Task: estimate the r2SCAN+rVV10 result for Ca3Zn3Te2O12 garnet.
Answer: K_0 125 GPa

Q: What does r2SCAN+U give for Ag2CrF6 (space group P-1)?
A: The K_0 is 38 GPa.

Q: What does DFT (r2SCAN) give for Y4Au2O (space group I4/mmm)?
A: The K_0 is 91 GPa.

Q: What does r2SCAN+rVV10 give for Y4PSe2 (space group R-3m)?
A: The K_0 is 74 GPa.